Computed values

Formula  Symmetry  System  Theory  Remark  Result
Ti5Co4In  P4/mmm  -  r2SCAN  -  permittivity at 633 nm (ε1) 9.7; permittivity at 633 nm (ε2) 20
In5AuSe8  No. 111  -  r²SCAN+rVV10  -  electrons per atom (filled shells, Au 5d) 9.7; band centre from the valence band top (filled shells, Au 5d) -2.79 eV; electrons per atom (filled shells, In 5s) 1.0; band centre from the valence band top (filled shells, In 5s) -6.45 eV; electrons per atom (filled shells, In 5p) 1.6; electrons per atom (filled shells, Se 4p) 4.5
GaCoDy  No. 62  -  r2SCAN  -  mean Bader basin volume (Dy) 17.1 Å³; mean Bader basin volume (Co) 17.2 Å³; mean Bader basin volume (Ga) 19.4 Å³
LaY6SbO12  No. 148  -  LAK  -  hole mass (harmonic mean over directions) 1.912 m_e
C4H12F4O2Se2Pb2  No. 2  at 4.5 GPa  r²SCAN+rVV10  -  lattice constant a 5.452 Å; lattice constant b 7.060 Å; lattice constant c 7.382 Å; density 4.861 g/cm³; mean distance to the nearest neighbour 1.422 Å; mean distance from the Se site to its first shell of neighbours 1.707 Å
AgEuP  No. 194  neutral N interstitial defect, 24-atom cell  PBEsol  doubtful  density of states within about 0.4 eV of the Fermi level 2.180 states/eV per atom
PdNi5Ti6  No. 12  -  r2SCAN  -  nearest neighbours (Ti–Ni) 2.48 Å; nearest neighbours (Ti–Pd) 2.69 Å
RhY3Si2  No. 62  -  r2SCAN  -  magnetisation 0.041 T; spin polarisation at Fermi level 40 %
Ir3Rb2CsS6  No. 8  -  PET-MAD-S 1.6 (machine-learned potential)  -  bulk modulus 71 GPa
InPt6Pd  No. 123  -  r2SCAN  -  plasma frequency 5.52 eV; rms Fermi velocity 4.09 ×10⁵ m/s; resistivity times mean free path 7.29 ×10⁻¹⁶ Ω m²; lowest plasma frequency 5.35 eV; highest plasma frequency 5.60 eV; resistivity times mean free path along best axis 7.17 ×10⁻¹⁶ Ω m²
niobium triselenide (NbSe3)  No. 11  -  r²SCAN+rVV10  -  interband ε2 (0.5 eV) 12; interband ε2 (0.75 eV) 8.8; interband ε2 (1 eV) 8.1; interband ε2 (1.25 eV) 7.4; interband ε2 (1.5 eV) 6.4; interband ε2 (2 eV) 5.4
TcKRbCl6  No. 163  -  r²SCAN+rVV10  -  hole mass (in the ab plane) 22 m_e; hole mass (along c) 17 m_e